DFT results

crystal & space group & theory & bulk modulus [GPa] \\
\hline
FeS$_{32}$Ti$_{15}$ & C2 & r2SCAN meta-GGA & 51 \\
Pd2Ni2GeSi & P4mm & PET-OMat-S (machine-learned potential) & 170 \\
PdRuSi & F-43m & DFT-LDA & 226 \\
CsF$_{6}$MgSc & Imma & r2SCAN meta-GGA & 50 \\